| Compound | Symmetry | System | Functional | Remark | Result | experiment |
|---|---|---|---|---|---|---|
| NdGa$_{2}$(10-12) deposited on LiGa(100), coincidence cell 3 | - | - | r2SCAN+rVV10 | - | ideal work of separation 1.93 J m-2; shortest nearest-neighbor distance across the interface 2.60 angstrom; V$_{CPD}$ 0.396 eV | - |
| C2/m MnPS3(001) on Fd-3m C(100) | - | - | r2SCAN+rVV10 | - | shortest nearest-neighbor distance across the interface 3.24 angstrom | - |
| LuOBr | P4/nmm | - | DFT-r2SCAN | - | lowest ω$_{opt}$(Γ) (< 0 if imaginary) 60.83 cm⁻¹; average κ$_{L}$ at 300 K 4.585 W m-1 K-1; in-plane (⊥ c) lattice thermal conductivity at 300 K 6.658 W m-1 K-1; lattice thermal conductivity κ$_{L}$ along c at 300 K 0.438 W m-1 K-1; κ$_{l}$,avg (300 K, no isotope scattering) 4.613 W m-1 K-1 | - |
| VNaCl$_{4}$ | C2/c, #15 | - | r2SCAN+U+rVV10 shifted to the HSE06 gap | - | calculated onset–gap separation (E$_{onset}$ − E$_{gap}$) 0.27 eV; threshold energy for direct absorption of 10 per micrometer 4.07 eV; linear absorption coefficient (direct transitions, 589 nm) 0.00 per μm; ideal solar cell efficiency η (thickness L = 0.5 μm, direct absorption) 4.5 % | - |
| Sn$_{4}$Ge$_{3}$Si$_{3}$ | Imm2, #44 | ε$_{biax}$ = -3% in the (001) plane | DFT-PBEsol | - | cell volume per atom 25.4 Å^3/atom | - |
| briartite (FeCu$_{2}$GeS$_{4}$) | - | - | DFT-r2SCAN | - | rigidity modulus 34.3 GPa; tensile modulus 90.4 GPa; Poisson ratio 0.32; ρ 4.33 g/cm3; bulk modulus −V(∂P/∂V) 82.5 GPa; A$_{U}$ 1.0 | density 4.25 g/cm³ (tetragonal, experimental density) |
| Mo$_{3}$S$_{7}$Cl$_{4}$ | P2$_{1}$/c, #14 | - | DD-r2SCANH with spin-orbit coupling | - | excess of the smallest direct bandgap over the fundamental bandgap at the DD-r2SCANH level 0.00 eV | - |
| Ti4V3Mn5 | Amm2 | - | DFT-r2SCAN | - | Drude plasma energy ħΩ_p 2.08 eV; rms Fermi velocity ⟨v_F²⟩^(1/2) 2.27 ×10⁵ m/s; product of resistivity and mean free path 27.9 ×10⁻¹⁶ Ω m²; lowest plasma frequency ω$_{p}$ 2.03 eV; plasma frequency along the direction where it is highest 2.16 eV; figure of merit ρλ along the optimal transport axis 26.4 ×10⁻¹⁶ Ω m² | - |
| MgCaGe | P6$_{3}$/mmc, #194 | - | SevenNet-0 (machine-learned potential) | - | heat of formation -0.49 eV per atom | - |
| HfTaCo | Ima2 | - | DFT-r2SCAN | - | average net Bader charge per Hf atom 1.18 e; average net Bader charge per Ta atom 0.28 e; average net Bader charge per Co atom -1.47 e | - |
| Ba6NiPt2 | C2/m | - | r2SCAN+rVV10 | - | cell volume per atom 43.5 Å^3/atom | - |
| CuPtMn$_{2}$ | I-4m2, #119 | - | DFT-r2SCAN | - | heat of formation -0.45 eV per atom | - |
| half-Heusler NiHoSb | - | - | r2SCAN+SOC | The undoped crystal's own electrons and holes change the coefficient by 10 μV/K or more up to 10¹⁹ per cm³ at 600 K and up to 10²⁰ at 900 K, and the second set's often at heavier doping and lower temperature too. Those values hang on the gap, and on giving electrons and holes the same relaxation time. In the DFT code and without spin-orbit coupling, HSE06 gives these bands a gap of 0.44 eV | intrinsic Seebeck coefficient at 300 K with DOS scattering 559 uV/K; intrinsic Seebeck coefficient at 600 K with DOS scattering 273 uV/K; intrinsic Seebeck coefficient at 900 K with DOS scattering 172 uV/K | - |
| Pt$_{11}$Zr$_{9}$(101) slab | I4/m, #87 | Pt termination above Pt and Zr | DFT-r2SCAN | - | workfunction 3.91 eV | - |
| cubic antiperovskite Ca$_{3}$SbN | - | - | DFT-HSE06 | - | calculated bandgap 1.10 eV | - |
| Cd3GeN | Pm-3m | on the lattice of Mg3GeN | DFT-r2SCAN | - | ⟨d$_{NN}$⟩ 2.294 angstrom; mean distance between the cadmium site and the 2 closest atoms 2.118 angstrom | - |